Calculated properties

| Compound | Symmetry | System | Functional | Remark | Surface electron affinity χ [eV] |
|---|---|---|---|---|---|
| Ba2Ge | Pnma | (100) surface, ending in Ba over Ba, from the bulk band edges | HSE06 | - | 1.57 |
| (1 0 -2) Ta2Ca4O9 surface | P21/c | CaO-terminated, with 2 O beneath, from the bulk band edges | r2SCAN | - | 1.13 |
| (10-10) NiCsI3 surface | P63/mmc | Cs-terminated, with I beneath, from the bulk band edges | HSE06 | - | 2.90 |
| (10-14) TmRbS2 surface | R-3m | S-terminated, with RbTm beneath, from the bulk band edges | HSE06 | 4f levels left out | 1.93 |